At the r²SCAN level, VMoC in Pna2$_1$ shows a total magnetic moment of 0.00 μB/formula unit.